Simulation summary

Crystal	Space group	Functional	Remark	Result
monoclinic LiCr2F6	C2, #5	DFT-r2SCAN	-	unit cell volume (Z = 2) 197.5 Å³
hexagonal MoCoP2	P63/mmc, #194	DFT-r2SCAN	-	unit-cell volume (8 atoms) 104.4 Å³; volume per atom 13.05 Å³
tetragonal Ag2CuSbTe4	I-42m, #121	MACE-MPA-0 (machine-learned potential)	-	unit-cell volume 515.4 Å³; number of atoms in the cell 16; volume per atom 32.21 Å³
orthorhombic Si3HfO8	Pmmm, #47	DFT-PBEsol	-	conventional cell volume (Z = 1) 110.7 Å³
monoclinic ordered SnS0.6Se0.4	C2/m, #12	DFT-PBEsol	-	cell volume V 493.7 Å³; number of atoms in the cell 20; volume per atom 24.68 Å³
cubic TiMnRu2	Fm-3m, #225	DFT-r2SCAN	-	cell volume V (Z = 4) 223.7 Å³
tetragonal BaMgCuGe2	I-4m2, #119	DFT-r2SCAN	-	unit-cell volume 221.6 Å³; number of formula units Z 2
orthorhombic Al3P2N	Imm2, #44	TPSS	-	cell volume (Z = 2) 199.4 Å³; volume per atom 16.62 Å³
rhombohedral Ti4Au6N3	R-3m, #166	DFT-r2SCAN	-	volume of the unit cell (hexagonal axes, 78 atoms) 1078 Å³
monoclinic CoPd2NiSi4	Pm, #6	DFT-PBEsol	-	cell volume (Z = 2) 209.4 Å³
tetragonal Sr2HfNiO6	P4/mmm, #123	DFT-PBEsol	-	unit cell volume (10 atoms) 123.6 Å³; volume per atom 12.36 Å³
ferroelectric KDP (KH2PO4)	-	DFT-PBEsol	-	unit cell volume 766.5 Å³; number of atoms in the cell 64
monoclinic Rh10SnPb	C2/m, #12	BLYP	-	conventional cell volume (24 atoms) 392.7 Å³; volume per atom 16.36 Å³
tetragonal AgSi2BP4	I-42m, #121	HSE06+D3	-	unit cell volume 261.4 Å³; number of atoms in the cell 16
Heusler Ni2NbGa	Fm-3m	DFT-r2SCAN	-	volume of the conventional unit cell (Z = 4) 209.0 Å³
wurtzite ZnS	P63mc, #186	DFT-PBEsol	-	cell volume 77.00 Å³; number of formula units Z 2; volume per atom 19.25 Å³
tetragonal SrHfPd2	P4/mmm, #123	HISS	-	volume of the conventional unit cell (4 atoms) 87.74 Å³
orthorhombic Cu4Au2Al	Cmmm, #65	DFT-r2SCAN	-	unit-cell volume (14 atoms) 198.5 Å³; volume per atom 14.18 Å³
CsTlCrGeBr6	F-43m	r²SCAN+rVV10	-	cell volume (40 atoms) 1221 Å³
NiMn2Fe3(PO4)6	P1	r²SCAN+U	-	volume of the unit cell (36 atoms) 427.0 Å³
orthorhombic Cs2Ni3Sb4	Cmcm, #63	DFT-r2SCAN	-	unit-cell volume 1094 Å³; number of atoms in the cell 36
C54 TiSi2	Fddd	r²SCAN-L	-	volume of the conventional unit cell (Z = 8) 336.0 Å³
Mn2Sb2Ga2O9	Pbam	PBE+U	-	conventional cell volume 419.7 Å³; number of atoms in the cell 30
orthorhombic HgSnAsSb	I212121, #24	DFT-PBEsol	doubtful: two programs disagree under PBEsol	unit-cell volume (Z = 4) 498.3 Å³
rhombohedral RbYS2	R-3m, #166	DFT-r2SCAN	-	cell volume V (hexagonal axes) 328.9 Å³; number of formula units Z 3; volume per atom 27.41 Å³
monoclinic InMoO2	P21/m, #11	r²SCAN+rVV10	-	unit-cell volume 111.5 Å³; number of atoms in the cell 8
cubic TiCrRuGa	F-43m, #216	DFT-r2SCAN	-	cell volume V 225.8 Å³; number of atoms in the cell 16
hexagonal RbScO2	P63/mmc, #194	DFT-r2SCAN	-	unit cell volume (8 atoms) 117.0 Å³
cubic Laves phase NbCr2	-	DFT (LDA)	-	volume of the unit cell (Z = 8) 315.9 Å³
cubic Sc2CdS4	Fd-3m, #227	CHGNet 0.3.0 (machine-learned potential)	-	cell volume 1273 Å³; number of formula units Z 8
monoclinic AgMgHBr2	P2/m, #10	DFT-PBEsol	-	unit-cell volume 102.2 Å³; number of formula units Z 1
trigonal Rb2SnF6	P-3m1, #164	DFT-PBE	-	unit cell volume (Z = 1) 164.1 Å³